DFT results

With r2SCAN+rVV10, we obtain for hexagonal Ba3Sr3As2P4 (#189) an electrons per atom (filled shells, P 3p) of 4.5 and a band centre from the valence band top (filled shells, P 3p) of -1.82 eV.
With r2SCAN, we obtain for Pt5Zn4Al (P4/mmm) an electrons per atom (filled shells, Pt 5d) of 9.2, a band centre from the Fermi level (filled shells, Pt 5d) of -3.76 eV, an electrons per atom (filled shells, Zn 3d) of 10, a band centre from the Fermi level (filled shells, Zn 3d) of -7.53 eV, an electrons per atom (filled shells, Al 3p) of 2.3 and a band centre from the Fermi level (filled shells, Al 3p) of -5.38 eV.
Calculations on triclinic C14H10Br3N5O4 (#2) with r2SCAN+rVV10 yield an electrons per atom (filled shells, C 2p) of 2.4, a band centre from the valence band top (filled shells, C 2p) of -5.92 eV, an electrons per atom (filled shells, H 1s) of 0.5, a band centre from the valence band top (filled shells, H 1s) of -7.74 eV, an electrons per atom (filled shells, O 2p) of 4.7 and a band centre from the valence band top (filled shells, O 2p) of -3.74 eV.
Calculations on monoclinic Au3Zn5 (#12) with r2SCAN yield an electrons per atom (filled shells, Au 5d) of 9.8, a band centre from the Fermi level (filled shells, Au 5d) of -5.41 eV, an electrons per atom (filled shells, Zn 3d) of 10 and a band centre from the Fermi level (filled shells, Zn 3d) of -7.89 eV.
With r2SCAN, we obtain for Mg2CuGa3 (Pmm2) an electrons per atom (filled shells, Cu 3d) of 9.8, a band centre from the Fermi level (filled shells, Cu 3d) of -3.56 eV, an electrons per atom (filled shells, Ga 4s) of 1.3, a band centre from the Fermi level (filled shells, Ga 4s) of -6.76 eV, an electrons per atom (filled shells, Ga 4p) of 2.7 and a band centre from the Fermi level (filled shells, Ga 4p) of -3.50 eV.
With r2SCAN, we obtain for hexagonal YRh2Sn (#194) an electrons per atom (filled shells, Sn 5p) of 2.6 and a band centre from the Fermi level (filled shells, Sn 5p) of -3.42 eV.
With r2SCAN+rVV10, we obtain for Fr3P2 (C2/c) an electrons per atom (filled shells, P 3p) of 4.2 and a band centre from the Fermi level (filled shells, P 3p) of -2.21 eV.
Calculations on rhombohedral La(HCO2)3 (#160) with r2SCAN yield an electrons per atom (filled shells, C 2p) of 1.9, a band centre from the valence band top (filled shells, C 2p) of -5.66 eV, an electrons per atom (filled shells, O 2p) of 4.6 and a band centre from the valence band top (filled shells, O 2p) of -2.87 eV.
With r2SCAN, we obtain for orthorhombic YbNiIn4 (#63) an electrons per atom (filled shells, Yb 5d) of 1.9, a band centre from the Fermi level (filled shells, Yb 5d) of -3.19 eV, an electrons per atom (filled shells, Yb 4f) of 13.8, a band centre from the Fermi level (filled shells, Yb 4f) of -0.35 eV, an electrons per atom (filled shells, Ni 3d) of 8.9 and a band centre from the Fermi level (filled shells, Ni 3d) of -1.79 eV.
Calculations on tetragonal BaPt2Sn2 (#129) with r2SCAN yield an electrons per atom (filled shells, Ba 5p) of 6.0, a band centre from the Fermi level (filled shells, Ba 5p) of -13.40 eV, an electrons per atom (filled shells, Pt 5d) of 9.2, a band centre from the Fermi level (filled shells, Pt 5d) of -3.24 eV, an electrons per atom (filled shells, Sn 5s) of 1.5 and a band centre from the Fermi level (filled shells, Sn 5s) of -7.54 eV.
With r2SCAN, we obtain for monoclinic Sr3Fe2Cu2As4 (#13) an electrons per atom (filled shells, As 4p) of 4.6 and a band centre from the Fermi level (filled shells, As 4p) of -3.03 eV.
Calculations on Mo2AlC MAX phase with r2SCAN yield an electrons per atom (filled shells, Mo 4d) of 5.2, a band centre from the Fermi level (filled shells, Mo 4d) of -3.53 eV, an electrons per atom (filled shells, Al 3p) of 2.1, a band centre from the Fermi level (filled shells, Al 3p) of -3.79 eV, an electrons per atom (filled shells, C 2p) of 3.1 and a band centre from the Fermi level (filled shells, C 2p) of -5.78 eV.